DFT results

compound & space group & theory & r2SCAN Eg w/ SOC [eV] \\
\hline
SrO2 & P42/mnm & r²SCAN + SOC & 4.09 \\
C12H8F2N2 & P21/c & r²SCAN + SOC & 1.85 \\
Ba3HfF10 & #63 & r²SCAN + SOC & 7.40 \\
C24H24B2O6 & #2 & r²SCAN + SOC & 3.19 \\